Computed values

Within HSE, a Ba2YMoO6(001) slab in P-1, #2 (top layer YMoO4, then O, from the bulk band edges) is found to have a surface ionization energy of 4.1 eV. Y2LuAuZn2 in P-3m1 was studied in LDA+U, where its volume equals 21 Å³/atom. Within r2SCAN, from the Fermi surface, KBa2Nb4O12 in I4/mmm, #139 is found to have a mean plasma frequency of 2.78 eV. CaAu6In5 in C2/m, #12 was studied in r²SCAN, where its interband ε2 (0.5 eV) equals 144, its interband ε2 (0.75 eV) equals 84, its interband ε2 (1 eV) equals 52, its interband ε2 (1.25 eV) equals 39, its interband ε2 (1.5 eV) equals 30 and its interband ε2 (2 eV) equals 17. GaP in P4_2/mnm, #136 (at a temperature of 600 K) was studied in r²SCAN, where its lattice thermal conductivity equals 23 W/(m K), its isotopically pure lattice thermal conductivity equals 23 W/(m K), its lattice thermal conductivity in 100 nm grains equals 9.0 W/(m K), its lattice thermal diffusivity equals 12 mm²/s, its isochoric heat capacity equals 1.87 MJ/(m³ K) and its heat capacity weighted anharmonic linewidth percent of frequency equals 1.6. MnFe2Pd in P4/nmm, #129 was studied in r²SCAN, where its density equals 8.55 g/cm³, its energy above competing phases equals 26 meV/atom, its cohesive energy equals 4.41 eV/atom and its states at Fermi level equals 0.44 per eV per atom. AlB2N3 in Cm, #8 (at p = 4 GPa) was studied in PBEsol on HSE06 bands + SOC, where its electron mobility at 300 K (mean over directions) equals 97.26 cm²/(V s). Within r²SCAN, Pd3Te in I-4, #82 is found to have a states at the Fermi level per eV per atom of its element (Pd 4d) of 0.26, a states at the Fermi level per eV per atom of its element (Te 5s) of 0.043 and a states at the Fermi level per eV per atom of its element (Te 5p) of 0.42. PdAu2Te6 in P-31m, #162 was studied in r2SCAN+rVV10, where its field gradient Vzz (Pd) equals 1.40 ×10²¹ V/m², its field gradient's asymmetry (Pd) equals 0.00, its quadrupole coupling size (Pd) equals 22.4 MHz, its highest NQR line (Pd) equals 6.72 MHz, its field gradient Vzz (Te) equals -10.4 ×10²¹ V/m² and its field gradient's asymmetry (Te) equals 0.91. rhombohedral Ba3W2O9(01-12) with a CsCl-type VTc(110) overlayer was studied in r2SCAN+rVV10 with HSE06 band edges (remark: this method failed a lab check: a barrier's change between two metals on one substrate), where its electron barrier equals 0.910 eV and its hole barrier equals 4.01 eV. Within GGA-PBEsol, PuSn3 in Pm-3m, #221 (remark: not the ground state) is found to have a calculated band gap of 0.0 eV. Pt3AlO8 in R-3m was studied in r2SCAN+rVV10, where its states at the Fermi level per eV per atom of its element (Pt 5d) equals 0.50, its states at the Fermi level per eV per atom of its element (Al 3p) equals 0.026 and its states at the Fermi level per eV per atom of its element (O 2p) equals 0.26. Bi5Nb3O15 in Pnc2 was studied in r2SCAN+rVV10 (remark: has imaginary modes), where its most imaginary phonon frequency equals -133 cm-1 and its highest phonon frequency equals 925 cm-1. Si-site P (P_Si) in Ag2HgSiS4 in Pmn2_1, #31 was studied in r2SCAN with HSE06 band edges, where its transition level above valence band (+1/0) equals 1.64 eV and its transition level below conduction band (+1/0) equals 0.02 eV. a tetragonal Li2CN2(101)/hexagonal CaIn2P2(0001) junction was studied in r2SCAN+rVV10 with HSE06 band edges, where its valence offset (film less substrate) equals -2.81 eV and its conduction offset (film less substrate) equals 0.967 eV. Within HSE06 + SOC, electrons in Ag2CdSnS4 in Pm, #6 is found to have a highest power factor over relaxation time (with a coefficient of at least 100 microvolt per K, 300 K) of 1.4 ×10¹⁰ W/(m K² s), a highest power factor over relaxation time (with a coefficient of at least 100 microvolt per K, 600 K) of 4.5 ×10¹⁰ W/(m K² s) and a highest power factor over relaxation time (with a coefficient of at least 100 microvolt per K, 900 K) of 9.9 ×10¹⁰ W/(m K² s).